First-principles data

formula; space group; case; functional; remark; work function [eV]
MnCo2Ga4; P4/mmm; (101) surface; r2SCAN; -; 4.28
PdCuZnAl(110) surface; #216; 6.3 Å slab; r²SCAN+SOC; doubtful: the k-mesh, or the interpolation on it, may be too coarse; 4.77
CaAuIn(100) surface; #62; 10.9 Å slab; HSE06; -; 2.76